Simulation summary

Within SevenNet-0 (machine-learned potential), Co₃Ru₃MoTa in P-4m2 is found to have a conventional cell volume (8 atoms) of 107.5 Å³.
CuMgIn4S8 in R3m was studied in r²SCAN, where its conventional cell volume (hexagonal axes, 42 atoms) equals 907.2 Å³.
Within GGA-PBE, ZnNi₂Nb in P4/mmm is found to have a conventional cell volume of 53.20 Å³ and a number of atoms in the cell of 4.
CuCoFe₂ in P2/m was studied in CHGNet 0.3.0 (machine-learned potential), where its conventional cell volume equals 45.94 Å³, its number of formula units Z equals 1 and its volume per atom equals 11.48 Å³.
Ti₃MnO₈ in C2/m was studied in r²SCAN+U, where its conventional cell volume equals 599.5 Å³ and its number of formula units Z equals 4.
Within MACE-MPA-0 (machine-learned potential), Mo₂ZrHfO₈ in C222 is found to have a conventional cell volume (24 atoms) of 340.4 Å³.
CuCo₄ in Immm was studied in PET-OMat-S (machine-learned potential), where its conventional cell volume (10 atoms) equals 110.5 Å³.
Within r²SCAN+D3(BJ), KRb₂CsH₄ in P4/mmm is found to have a conventional cell volume of 215.9 Å³ and a number of atoms in the cell of 8.
Au₄GaBa in P6/mmm was studied in r²SCAN, where its conventional cell volume equals 140.7 Å³ and its number of formula units Z equals 1.
Within r²SCAN, MnMoGe in Pnma is found to have a conventional cell volume (12 atoms) of 174.7 Å³ and a volume per atom of 14.56 Å³.
W₂AgYO₈ in C2/m was studied in SevenNet-0 (machine-learned potential), where its conventional cell volume equals 642.5 Å³ and its number of atoms in the cell equals 48.
Within HSE, alpha-NaFeO2-type HfSrN₂ is found to have a conventional cell volume (hexagonal axes, 12 atoms) of 170.8 Å³ and a volume per atom of 14.23 Å³.
B3Al2As5 in C2 was studied in GGA-PBE, where its conventional cell volume equals 347.8 Å³ and its number of formula units Z equals 2.
Within DFT-LDA, InHgTeI in P3m1 is found to have a conventional cell volume (Z = 1) of 137.4 Å³.
Within r²SCAN+U, V₃Sc₂Na₃O₁₂ garnet is found to have a conventional cell volume (Z = 8) of 1989 Å³.
Zn₃CdO₄ in P3m1 was studied in HSE, where its conventional cell volume equals 103.5 Å³, its number of formula units Z equals 1 and its volume per atom equals 12.94 Å³.
ZrCu₃O₄ in P-1 was studied in r²SCAN, where its conventional cell volume equals 880.8 Å³ and its number of atoms in the cell equals 80.
Sr₂IrO₄ (distrontium iridium tetroxide) in P4/mmm was studied in GGA-PBEsol, where its conventional cell volume (7 atoms) equals 112.2 Å³.
DyNd₂Cs₃O₆ in C2/m was studied in r²SCAN, where its conventional cell volume equals 472.1 Å³ and its number of atoms in the cell equals 24.
Within r²SCAN+rVV10, WSeS (tungsten sulfoselenide) in Pnma is found to have a conventional cell volume (Z = 4) of 234.5 Å³.
Within r²SCAN, InSc₂N in P6₃/mmc is found to have a conventional cell volume of 137.1 Å³, a number of atoms in the cell of 8 and a volume per atom of 17.14 Å³.
Within r²SCAN-L, GaRuMg in Pmmm is found to have a conventional cell volume (Z = 1) of 54.57 Å³.
Within Stillinger-Weber (force field), Hg₃ZnTe₄ in P-43m is found to have a conventional cell volume of 258.5 Å³ and a number of atoms in the cell of 8.
AlB2-type tantalum diboride in P6/mmm was studied in GGA-PBE, where its conventional cell volume equals 27.70 Å³ and its number of atoms in the cell equals 3.
Pb₂SeTe in P3m1 was studied in HSE, where its conventional cell volume (4 atoms) equals 160.8 Å³.
ZrOS (zirconium oxysulfide) in F-43m was studied in GGA-PBE, where its conventional cell volume equals 192.2 Å³ and its number of formula units Z equals 4.
Zn₃Cs₂N₂Te in P6/mmm was studied in GGA-PBE, where its conventional cell volume equals 250.9 Å³ and its number of formula units Z equals 1.
HoNiTe2 in P-3m1 was studied in r²SCAN, where its conventional cell volume (8 atoms) equals 217.7 Å³ and its volume per atom equals 27.21 Å³.
AlInCdSe₃Te in P1 was studied in r²SCAN, where its conventional cell volume (7 atoms) equals 204.9 Å³.
VScYAsO₈ in I-4m2 was studied in HSE, where its conventional cell volume equals 298.8 Å³ and its number of formula units Z equals 2.
Within r²SCAN, Zr₂GeO₂ in Pmma is found to have a conventional cell volume of 1307 Å³ and a number of formula units Z of 16.
Within HSE, ZnLi₂O₂ in P-4m2 is found to have a conventional cell volume of 47.30 Å³ and a number of formula units Z of 1.